Computed values

When Ba6Hf3TaMoTcO18 (space group Pm) is calculated with r²SCAN, the formation energy with respect to competing phases is 23 meV/atom.
When ZrAl$_{2}$ (space group P6/mmm, #191) is calculated with r²SCAN, the formation energy with respect to competing phases is 115 meV/atom and the density of states at the Fermi level is 0.35 per eV per atom.
When Sr$_{16}$Ti$_{15}$TeO$_{48}$ (space group Fm-3m, #225) is calculated with HSE06, the formation energy with respect to competing phases is 34 meV/atom.
We ran r2SCAN+rVV10 on LaCo4Sn3Sb9 (space group R3) and found that its formation energy with respect to competing phases is -12 meV/atom.